compound	symmetry	functional	result
Ru2SrGeAs	Cm	r²SCAN	conventional cell volume 579.5 Å³; number of atoms in the cell 30; volume per atom 19.32 Å³
In3BrF2	Pn-3m	r²SCAN+rVV10	volume of the conventional unit cell (Z = 4) 796.3 Å³
CdCu2SiSTeSe2	Cm	HSE	conventional cell volume (Z = 2) 370.0 Å³
Co7RuTa4	P2/m	SevenNet-0 (machine-learned potential)	unit-cell volume (12 atoms) 156.6 Å³
Sn3Mg4S7	Imm2	GGA-PBEsol	unit cell volume 572.0 Å³; number of formula units Z 2
PtIr5Mo2	Amm2	OFR2	cell volume 230.6 Å³; number of formula units Z 2; volume per atom 14.41 Å³
RbTlF2	Amm2	LDA	conventional cell volume (8 atoms) 165.7 Å³; volume per atom 20.71 Å³
Y2InGaSe6	P-6m2	GGA-PBEsol	unit cell volume (10 atoms) 268.9 Å³
BaAl	R-3m	optB86b-vdW	volume of the unit cell (hexagonal axes, 12 atoms) 483.5 Å³
Au2Zr2N	R-3m	r²SCAN	cell volume (hexagonal axes) 255.8 Å³; number of formula units Z 3; volume per atom 17.05 Å³
Zn2RhLa3	P4/mmm	GGA-PBEsol	cell volume V 144.9 Å³; number of atoms in the cell 6
Al5B2P2As5	R3m	HSE	conventional cell volume (hexagonal axes, Z = 3) 821.4 Å³
InMnSrBr5	C2/c	r²SCAN+U+rVV10	conventional cell volume 1146 Å³; number of atoms in the cell 32
ZnMnP2O7	P21/c	r²SCAN+U	unit cell volume 501.6 Å³; number of formula units Z 4
cubic trilithium antimonide	-	r²SCAN	unit cell volume (Z = 4) 278.7 Å³
2H-tungsten(IV) selenide	-	rVV10	unit cell volume (6 atoms) 127.0 Å³